Simulation summary

Nb7B4C4 (No. 71) by r2SCAN → Cv (T = 50 K) 22 J/(mol K), Cv (T = 100 K) 92 J/(mol K), Cv (T = 200 K) 198 J/(mol K), Cv (T = 298 K) 264 J/(mol K), Cv (T = 600 K) 339 J/(mol K), Cv (T = 1000 K) 360 J/(mol K)
alpha-zinc borate phosphate (Zn3(BO3)(PO4)) by r2SCAN → Cv (T = 50 K) 34 J/(mol K), Cv (T = 100 K) 89 J/(mol K), Cv (T = 200 K) 160 J/(mol K), Cv (T = 298 K) 202 J/(mol K), Cv (T = 600 K) 260 J/(mol K), Cv (T = 1000 K) 283 J/(mol K)
Al3O4F (No. 9) by r2SCAN → Cv (T = 50 K) 4.0 J/(mol K), Cv (T = 100 K) 28.0 J/(mol K), Cv (T = 200 K) 89.6 J/(mol K), Cv (T = 298 K) 130.4 J/(mol K), Cv (T = 600 K) 176.8 J/(mol K), Cv (T = 1000 K) 191.2 J/(mol K)
CoNi7 (P-6m2) by r2SCAN → Cv (T = 50 K) 32.8 J/(mol K), Cv (T = 100 K) 108.0 J/(mol K), Cv (T = 200 K) 168.0 J/(mol K), Cv (T = 298 K) 184.0 J/(mol K), Cv (T = 600 K) 196.0 J/(mol K), Cv (T = 1000 K) 198.4 J/(mol K)
Cu3CdTi4O12 (Im-3) by r2SCAN → Cv (T = 50 K) 54 J/(mol K), Cv (T = 100 K) 152 J/(mol K), Cv (T = 200 K) 308 J/(mol K), Cv (T = 298 K) 388 J/(mol K), Cv (T = 600 K) 466 J/(mol K), Cv (T = 1000 K) 486 J/(mol K)
Er2CdS4 spinel by r2SCAN → Cv (T = 50 K) 51.1 J/(mol K), Cv (T = 100 K) 103.6 J/(mol K), Cv (T = 200 K) 148.4 J/(mol K), Cv (T = 298 K) 161.7 J/(mol K), Cv (T = 600 K) 171.5 J/(mol K), Cv (T = 1000 K) 173.6 J/(mol K)
MgScInS4 (No. 74) by r2SCAN → Cv (T = 50 K) 34.3 J/(mol K), Cv (T = 100 K) 86.8 J/(mol K), Cv (T = 200 K) 140.7 J/(mol K), Cv (T = 298 K) 157.5 J/(mol K), Cv (T = 600 K) 170.1 J/(mol K), Cv (T = 1000 K) 172.9 J/(mol K)
In2MoSbO8 (No. 65) by r2SCAN+U → Cv (T = 50 K) 30 J/(mol K), Cv (T = 100 K) 88 J/(mol K), Cv (T = 200 K) 175 J/(mol K), Cv (T = 298 K) 224 J/(mol K), Cv (T = 600 K) 276 J/(mol K), Cv (T = 1000 K) 290 J/(mol K)